Mg2ZrZn (Pmmm) by DFT (r2SCAN) -> electric field gradient (EFG) Vzz at zirconium nuclei -5.27 ×10²¹ V/m², EFG asymmetry parameter η at the Zr site 0.93, modulus of the zirconium nuclear quadrupole coupling e²Qq/h 22.4 MHz, highest NQR transition frequency for Zr 6.00 MHz, electric field gradient (EFG) Vzz at zinc nuclei -4.17 ×10²¹ V/m², EFG asymmetry parameter η at the Zn site 0.90
a-Ta0.8Dy0.2O2.3–4H-SiC interface by r²SCAN with hybrid band edges (remark: a learned potential made the glass; 4f levels left out) -> hole injection barrier 2.277 eV
Mg4IrPtIn2 (P-6m2) by hybrid DFT (HSE06) -> computed bandgap 0.00 eV
MgMnSnF6 (P312) by r²SCAN+U -> elastic stiffness C11 114 GPa, elastic stiffness C12 70.3 GPa, elastic stiffness C13 57.2 GPa, elastic stiffness C33 71.0 GPa, elastic stiffness C44 30.9 GPa, elastic stiffness C15 10.2 GPa
K2Al2As2O7 (P-3m1) by DFT (r2SCAN) -> distance to the convex hull 0.0 meV atom⁻¹, cohesive energy 4.99 eV per atom, mass density 3.09 g/cm^3
Zn3In2O6 (P21/m) by DFT (r2SCAN) -> elastic stiffness C46 -5.7 GPa
Sr3IrSn3 (C2/m) by DFT (r2SCAN) -> elastic stiffness C44 30.4 GPa, elastic stiffness C55 27.2 GPa, elastic stiffness C66 17.3 GPa, elastic stiffness C15 -0.1 GPa, elastic stiffness C25 5.0 GPa, elastic stiffness C35 -0.3 GPa
interface between Gd and ZnTe(001) by r²SCAN with HSE06 band edges (remark: this method failed a lab check: a barrier's change between two contacts on one III–V crystal; this method failed a lab check: a barrier's change between two nitrides or other such compounds on Si or Ge; 4f levels left out) -> Schottky barrier to the conduction band 1.06 eV, Schottky barrier to the valence band 0.90 eV
HfZr2In3 (Cmmm) by DFT (r2SCAN) -> K0 103 GPa
BaCuAs2 (Cmcm) by hybrid DFT (HSE06) -> average volume per atom 22.9 Å³ per atom
K4BiF (Cmcm) by r²SCAN+rVV10 -> ΔE(VB1–VB2) 0.02 eV
As3BN4 (P-43m) by rev-vdW-DF2 -> lowest zone-centre optic mode frequency (negative when imaginary) -184.5 1/cm
Zr4C3N (R-3m) by DFT (r2SCAN) -> electric field gradient (EFG) Vzz at nitrogen nuclei -0.90 ×10²¹ V/m², EFG asymmetry parameter η at the N site 0.00, modulus of the nitrogen nuclear quadrupole coupling e²Qq/h 0.443 MHz, highest NQR transition frequency for N 0.332 MHz
GaAl3As4 (Cm), neutral As(i), 32-atom cell by DSH (remark: doubtful: the moment doesn't fit the electron count, so bands are partly filled on this k-mesh) -> computed widest band gap in the vicinity of the Fermi level 0.211 eV, computed HOMO-LUMO gap 0.000 eV, net μ_spin per cell 0.500 μ_B, largest atomic spin magnetic moment 0.182 μ_B [experimental value: undoped Ga0.25Al0.75As (alloy, F-43m): band gap 2.0 eV (300 K, indirect, Schottky barrier photoresponse)]
lizardite (Mg3Si2O5(OH)4) (P31m) by r²SCAN+rVV10 -> mass density 2.62 g/cm^3, E_hull (compound itself excluded from the hull) -6 meV atom⁻¹, cohesive energy 5.24 eV per atom [experimental value: density 2.55 g/cm³ (lizardite)]
Rb (Fddd) by DFT (r2SCAN) -> per-atom electron population of the occupied Rb(4p) states 6.0, DOS-weighted average of E − EF over occupied Rb 4p states -13.78 eV